Computed values

HfMn3Rh4 [Im-3m]
functional: DFT (r2SCAN)
permittivity at 633 nm (ε1): -0.36
permittivity at 633 nm (ε2): 17

La2Ru12Si7 [P-6]
functional: DFT (r2SCAN)
permittivity at 633 nm (ε1): 1.4
permittivity at 633 nm (ε2): 25

TiRuIrIn [F-43m]
functional: DFT (r2SCAN)
permittivity at 633 nm (ε1): 14
permittivity at 633 nm (ε2): 31

YPd3Pt2 [R-3m]
functional: DFT (r2SCAN)
permittivity at 633 nm (ε1): -6.5
permittivity at 633 nm (ε2): 14